Within PBEsol, intermetallic Fe2NiPb (F-43m) is found to have a cell volume (Z = 4) of 220.6 Å³ and a volume per atom of 13.79 Å³. intermetallic Mn6Pt7Ga2 (I4mm) was studied in r²SCAN, where its cell volume equals 459.9 Å³ and its number of atoms in the cell equals 30. Within HSE06, Fe3As2O8 (P-1) is found to have a cell volume (Z = 1) of 167.2 Å³ and a volume per atom of 12.86 Å³. ZrTi5N6 (C2/m) was studied in PBEsol, where its cell volume equals 234.0 Å³ and its number of atoms in the cell equals 24. O6 Se2 Si1 (P2_1/c) was studied in PBEsol, where its cell volume equals 232.9 Å³ and its number of atoms in the cell equals 18. Within vdW-DF-C09, H2 Mn1 O2 (C2/m) is found to have a cell volume of 82.43 Å³ and a number of formula units Z of 2. Within PBEsol, Ba1 La1 O6 Sr1 Ta1 (R3) is found to have a cell volume (hexagonal axes) of 463.5 Å³ and a number of atoms in the cell of 30. O32 Se7 Si1 Te8 (P1) was studied in r²SCANh, where its cell volume (48 atoms) equals 757.4 Å³. Al4 As1 In1 Sb4 (Imm2) was studied in r²SCAN, where its cell volume equals 583.8 Å³ and its number of formula units Z equals 2. the barium cadmium tantalum oxide Ba3CdTa2O9 (P-3m1) was studied in r²SCAN, where its cell volume equals 218.2 Å³ and its number of atoms in the cell equals 15. Hf2S (P63/mmc) was studied in r²SCAN, where its cell volume equals 114.8 Å³ and its number of atoms in the cell equals 6. Pt2NiPdSi2 (P-4m2) was studied in PBEsol, where its cell volume (6 atoms) equals 80.58 Å³. Within PBE, AgBiOS (P4/nmm) is found to have a cell volume (8 atoms) of 146.2 Å³ and a volume per atom of 18.28 Å³. Within PET-OMat-S (machine-learned potential), Br2 Cl1 Cu1 K2 (P3m1) is found to have a cell volume of 172.3 Å³ and a number of atoms in the cell of 6. Within r²SCANh, Hf2Ir2BiSb (P-4m2) is found to have a cell volume of 126.9 Å³ and a number of atoms in the cell of 6. the zinc telluride ZnTe (P6_222) was studied in Stillinger-Weber (force field) (remark: doubtful: it relaxed to a cell whose proportions differ from the given one's by over 8%), where its cell volume equals 160.8 Å³ and its number of atoms in the cell equals 6.